formula	space group	system	theory	remark	result
amorphous Zn20Sn20O60 (at.%)	-	H on the O site, average over sites, Fermi level at the valence band maximum, referenced to the H2 and O2 molecules	HSE06	this method failed its lab check; a learned potential made the glass; the carrier often lies away from the defect	defect formation enthalpy in charge state -1 6.24 eV
Ca2La2Y	#164	-	r2SCAN	-	nearest-neighbour bond length d(La–Y) 3.69 Å; first-neighbor distance r(Ca–Ca) 3.80 Å